First-principles data

In the lab, MgGeO3 (phase not stated) shows a refractive index of 1.741 (at 589 nm, least principal value). According to HSE, clinopyroxene magnesium metagermanate has an electronic permittivity of 3.07, a refractive index of 1.75, a birefringence of 0.033, a reflectance below the gap of 0.075 and an electronic polarisability of 5.30 Å³ per formula unit.
According to r²SCAN, ZrAg₂In₄ (P4/mmm) has a density of 8.257 g/cm³, a mean distance to the nearest neighbour of 2.889 Å, a lattice constant a of 4.672 Å, a lattice constant c of 7.059 Å and a mean distance from the Zr site to its 14 nearest neighbours of 3.179 Å.
At the HSE06+SOC level, electrons in the conduction band of ordered In₀.₂₅Ga₀.₇₅N (Cm) shows a Seebeck coefficient at 600 K (doping 1e+18 per cm³) of -358 μV/K, a Seebeck coefficient at 600 K (doping 1e+19 per cm³) of -173 μV/K and a Seebeck coefficient at 600 K (doping 1e+20 per cm³) of -53 μV/K.
According to GGA-PBEsol, CaPd₅AlGa (Cmcm) has a volume of 15.5 Å³/atom.
According to r²SCAN, RaHf(BO₃)₂ (R-3c) has a hole mass (in the ab plane) of 1.5 m_e and a hole mass (along c) of 5.8 m_e.
When AgInSe2 (I-42d) is measured, the band gap is 1.24 eV (chalcopyrite, 300 K). At the HSE level, chalcopyrite silver indium selenide shows a calculated least direct gap of 0.92 eV.
According to r²SCAN, MgGaIO6 (P-31c) has a mean electron effective mass of 0.47 m_e.
In experiments on MnTiO3 (pyrophanite, R-3), the density is 4.54 g/cm³. At the r2SCAN+U level, MnTiO₃ (manganese titanate) (R-3c) shows an energy above hull of 75 meV/atom and a density of 4.73 g/cm³.
According to r2SCAN with HSE06 band edges, Ge_As in Ba₃As₂P₄O₁₆ (C2/c) has a zero phonon line (electron capture at charge 0) of 3.99 eV, a relaxation energy (electron capture at charge 0) of 1.88 eV, a mean phonon energy (electron capture at charge 0) of 68 meV, a lower bound on the Huang Rhys factor (electron capture at charge 0) of 27.8, a classical barrier to nonradiative capture (electron capture at charge 0) of 0.59 eV and an emission peak if radiative (electron capture at charge 0) of 2.10 eV.
At the r2SCAN+rVV10 with HSE06 band edges level, Fd-3m HfW2(100) on Cm AlGa3N4(010) [wurtzite (11-20)] (remark: this method failed a lab check: a barrier's change between two metals on one substrate) shows an electron barrier of 1.46 eV and a hole barrier of 2.27 eV.
At the r²SCAN level, La4Zn (I4/mmm) shows a bulk modulus of 32 GPa.
According to r2SCAN+rVV10, GdDyH₂Br₄ (P-6m2) (remark: 4f levels left out) has an energy above hull of 1 meV/atom, a density of 5.99 g/cm³ and a net moment without the 4f moments of Dy of 0.00 μB per formula unit.
According to r²SCAN, the (100) facet of Mn₃CoGe (P2₁3) has a surface energy of 1.67 J/m2.
According to r²SCAN, Rb₃ScCr₂S₆ (C2/m) has a net magnetic moment of 0.50 μB/atom.
At the r²SCAN level, Sc₄Ge₃ (I-43d) shows a sunlight absorbed by an opaque piece of 48 %, a daylight through a 10 nm film of 26 % and a mean interband ε2 from 800 to 2500 nm of 29.
At the MS-B86bl level, Hf₂ZrIr₆Pt₃ (C2/m) shows a calculated band gap of 0.00 eV.